Boltzmann equation in PET-MAD, on a structure that the potential relaxed and DFT didn't, with Ga's mass set to 50.9 gives Y<sub>3</sub>Ga<sub>2</sub>Al<sub>3</sub>O<sub>12</sub> (space group No. 230) (temperature: 300, mass of: Ga, mass: 50.9) an off-diagonal share of the phonon thermal conductivity at 300 K (BTE, machine-learned force field, mass of one atomic species changed) of 12.17 %, a proportion of heat-carrying phonon scattering due to 4-phonon interactions at 300 K (Peierls-Boltzmann equation, machine-learning force field, one element assigned a different mass) of 2.8 %, a phonon mean free path at 50% cumulative lattice thermal conductivity at 300 K (BTE, machine-learning potential, one element's mass changed) of 149.7 nm, a lattice thermal conductivity along the a axis at 300 K from the Boltzmann transport equation using a machine learning interatomic potential, with the mass of one element altered of 8.74 W/m·K, a MLIP-based phonon thermal conductivity in the b direction at 300 K from Boltzmann transport theory with one element's mass artificially altered of 8.74 W/m·K and a κ<sub>lat</sub>,c (300 K, BTE, ML potential, mass substitution on one element) of 8.74 W/m·K.